Calculated properties

Calculations on FePt4ZnGa2 in #123 with DFT (r2SCAN) yield a number of 4s electrons per gallium atom in filled states of 1.2, a normalized first moment of the occupied Ga 4s projected density of states about E_F of -7.95 eV, a number of 4p electrons per gallium atom in filled states of 2.5 and a normalized first moment of the occupied Ga 4p projected density of states about E_F of -4.80 eV.
Calculations on beryllium fluoride (BeF2) in #36 with r2SCAN+rVV10 yield a density of 2.57 g/cc and a cohesive energy E_c of 5.37 eV atom⁻¹. Experimentally, BeF2 (amorphous) has a density of 1.986 g/cm³ (298 K). Experimentally, BeF2 (β-cristobalite, Fd-3m) has a cohesive energy of 359.4 kcal/mol, or 5.195 eV per atom.
With DFT (r2SCAN), we obtain for Y6ZrO12 in #148 a K of 159 GPa.
With DFT (r2SCAN), we obtain for Y5Ru2Sn in #140 an Y 4d PDOS at E_F (states/eV/Y atom) of 0.75, a Ru 4d PDOS at E_F (states/eV/Ru atom) of 0.51, a Sn 5s PDOS at E_F (states/eV/Sn atom) of 0.017 and a Sn 5p PDOS at E_F (states/eV/Sn atom) of 0.39.
With DFT (r2SCAN), we obtain for Rh3Ir3Pt in #148 a DOS at E_F of 1.08 per eV per atom.
With DFT (r2SCAN), we obtain for Sr2Ni2In in Cmmm an ε_2 at 3 eV excluding the intraband (Drude) term of 7.5 and an ε_2 at 5 eV excluding the intraband (Drude) term of 3.6.
With DFT (r2SCAN), we obtain for MgZn2O3 in #9 (at 300 K) a phonon frequency at 50% of cumulative κ_lat (grain size 100 nm) of 88 1/cm and a phonon frequency at 90% of cumulative κ_lat (grain size 100 nm) of 176 1/cm.
With r2SCAN+rVV10, we obtain for In2TaCl6 in #139 a spacing between the uppermost valence band and the next one of like spin of 2.31 eV.
Calculations on p-type transport in Ba3Sc2S6 in #139 with r2SCAN + spin-orbit coupling yield a 600 K Seebeck coefficient when doped to 1e+18 carriers per cubic centimeter of 556 uV/K, a 600 K Seebeck coefficient when doped to 1e+19 carriers per cubic centimeter of 358 uV/K, a 600 K Seebeck coefficient when doped to 1e+20 carriers per cubic centimeter of 169 uV/K and a 600 K Seebeck coefficient when doped to 1e+21 carriers per cubic centimeter of 57 uV/K.
Calculations on the point defect F_O in magnesium metaphosphate (MgP2O6) in #15 (site 8f at 0.03 0.38 0.4, in the growth that favours it most) with r2SCAN with HSE06 band edges yield a defect formation energy of the +1 charge state for E_F at the valence band edge of -2.78 eV, a defect formation energy of the 0 charge state for E_F at the valence band edge of 2.42 eV and a defect formation energy of the -1 charge state for E_F at the valence band edge of 7.11 eV.
Calculations on InSiPS2 in #16 with DFT (r2SCAN) yield an atomic volume of 25.8 Å³/atom.
Calculations on cubic LaH2(110) grown on tetragonal Bi2OS2(001) with r2SCAN+rVV10 yield a smallest cross-interface atomic separation of 2.80 Å.